Computed values

Sn3As2Se6 (P-3), (0001) surface, ending in Sn over 3 Se
functional: r²SCAN+rVV10
scalar surface stress ½ Tr f (positive if tensile): 0.1 N/m

RbGdMnTe3 (Cmcm)
functional: r²SCAN+rVV10 shifted to the HSE06 gap
a-axis refractive index at 589 nm: 2.97
n (E ∥ b, λ = 589 nm): 2.61
real part of the refractive index for E ∥ c at 589 nm: 3.03

LiNpCl5 (C2/c, monoclinic)
functional: DFT-HSE06
calculated band gap E_g: 3.19 eV

ordered In0.75Ga0.25P0.25As0.75 (P1, triclinic)
functional: TPSS
calculated gap between the highest occupied and lowest unoccupied levels: 0.023 eV